{"compound": "KCu2S2", "space_group": "P-3m1, #164", "method": "r2SCAN+rVV10", "least plasma energy over polarisations [eV]": 1.18, "share of sunlight that a flat surface absorbs [%]": 63, "plasmonic quality −ε1/ε2 at 1064 nm": 2.52, "reflectance at 1064 nm [%]": 56, "transmittance of daylight through a film 10 nm thick [%]": 87, "contrast of the reflectance between polarisations at 1064 nm [points]": 81}
{"compound": "LiSrIn", "space_group": "Pnma, #62", "system": "wavelength: 300, thickness: 10", "method": "PBE", "least plasma energy over polarisations [eV]": 1.73, "reflectance at 300 nm [%]": 51, "plasmonic quality −ε1/ε2 at 300 nm": 0.83, "lightness L*": 85, "redness a*": 0.00, "yellowness b*": 4}
{"compound": "CaIrSb", "space_group": "F-43m, #216", "system": "wavelength: 633, thickness: 10", "method": "PBEsol", "least plasma energy over polarisations [eV]": 4.90, "ratio of the second-greatest to the greatest of the three principal plasma energies": 1, "reflectance at 633 nm [%]": 42, "plasmonic quality −ε1/ε2 at 633 nm": 0.00, "lightness L*": 71, "redness a*": -6}
{"compound": "ThNTe", "space_group": "P4/nmm, #129", "system": "wavelength: 633, thickness: 10", "method": "PBEsol", "least plasma energy over polarisations [eV]": 0.48, "width of the clear window above the lowest plasmon [eV]": 0.00, "reflectance at 633 nm [%]": 52, "plasmonic quality −ε1/ε2 at 633 nm": 0.00, "lightness L*": 59, "redness a*": 27}
{"compound": "Sr3Au2", "space_group": "R-3, #148", "system": "wavelength: 633, thickness: 10", "method": "PBEsol", "least plasma energy over polarisations [eV]": 2.03, "ratio of the second-greatest to the greatest of the three principal plasma energies": 0.77, "reflectance at 633 nm [%]": 68, "plasmonic quality −ε1/ε2 at 633 nm": 1.03, "lightness L*": 85, "redness a*": -2}
{"compound": "LiCu2Ge", "space_group": "Fm-3m, #225", "method": "r2SCAN", "least plasma energy over polarisations [eV]": 7.70, "share of sunlight that a flat surface absorbs [%]": 29, "plasmonic quality −ε1/ε2 at 633 nm": 3.35, "reflectance at 633 nm [%]": 80, "transmittance of daylight through a film 10 nm thick [%]": 76, "contrast of the reflectance between polarisations at 633 nm [points]": 0}
{"compound": "MgPtSn", "space_group": "F-43m", "system": "wavelength: 633, thickness: 10", "method": "PBEsol", "least plasma energy over polarisations [eV]": 7.21, "ratio of the second-greatest to the greatest of the three principal plasma energies": 1, "width of the clear window above the lowest plasmon [eV]": 0.00, "reflectance at 633 nm [%]": 84, "plasmonic quality −ε1/ε2 at 633 nm": 2.85, "lightness L*": 87}
{"compound": "Na5SbF4", "space_group": "P-3m1, #164", "method": "r2SCAN+rVV10", "least plasma energy over polarisations [eV]": 0.00, "share of sunlight that a flat surface absorbs [%]": 50, "plasmonic quality −ε1/ε2 at 633 nm": 0.00, "reflectance at 633 nm [%]": 18}
{"compound": "Ag2IrBr6", "space_group": "P-31m", "method": "r2SCAN", "least plasma energy over polarisations [eV]": 1.60, "share of sunlight that a flat surface absorbs [%]": 82, "plasmonic quality −ε1/ε2 at 633 nm": 0.00, "reflectance at 633 nm [%]": 13, "transmittance of daylight through a film 10 nm thick [%]": 85}
{"compound": "CaPoI", "space_group": "P4/nmm", "method": "r2SCAN+rVV10", "least plasma energy over polarisations [eV]": 0.14, "share of sunlight that a flat surface absorbs [%]": 44, "plasmonic quality −ε1/ε2 at 633 nm": 0.50, "reflectance at 633 nm [%]": 66}
{"compound": "CaSnSb2", "space_group": "P4/mmm", "system": "wavelength: 633, thickness: 10", "method": "PBEsol", "least plasma energy over polarisations [eV]": 5.03, "reflectance at 633 nm [%]": 71, "plasmonic quality −ε1/ε2 at 633 nm": 1.13, "lightness L*": 85, "redness a*": 2, "yellowness b*": 6}
{"compound": "Na4BaTe2", "space_group": "Pm, #6", "system": "wavelength: 1550, thickness: 10", "method": "r2SCAN+rVV10", "least plasma energy over polarisations [eV]": 0.05, "ratio of the second-greatest to the greatest of the three principal plasma energies": 0.82, "width of the clear window above the lowest plasmon [eV]": 1.24, "reflectance at 1550 nm [%]": 69, "plasmonic quality −ε1/ε2 at 1550 nm": 0.92, "lightness L*": 51}
{"compound": "SrLaCdH", "space_group": "P4/nmm, #129", "system": "wavelength: 633, thickness: 10", "method": "r2SCAN", "least plasma energy over polarisations [eV]": 3.42, "reflectance at 633 nm [%]": 61, "plasmonic quality −ε1/ε2 at 633 nm": 0.73, "lightness L*": 80, "redness a*": -3, "yellowness b*": 14}
{"compound": "Mg2PtCd", "space_group": "Fm-3m, #225", "system": "wavelength: 633, thickness: 10", "method": "PBEsol", "least plasma energy over polarisations [eV]": 7.66, "ratio of the second-greatest to the greatest of the three principal plasma energies": 1, "reflectance at 633 nm [%]": 77, "plasmonic quality −ε1/ε2 at 633 nm": 1.02, "lightness L*": 92, "redness a*": -3}